crystal & space group & system & method & remark & energy relative to the P-43m ordering [meV atom⁻¹] \\
\hline
Cu3SbS4 & Amm2 & Ima2 site ordering & SevenNet-l3i5 (machine-learned potential) & doubtful: a label or description may not fit the structure that was computed & 55.26 \\